DFT results

Calculations on Sn13O24(SO4)2 (space group Cmmm, No. 65) with HSE06 yield a volume of the conventional unit cell of 1160 Å³ and a number of formula units Z of 2.
With r²SCAN, we obtain for NaAuHfO3 (space group C2/m, No. 12) a conventional cell volume of 997.9 Å³, a number of formula units Z of 12 and a volume per atom of 13.86 Å³.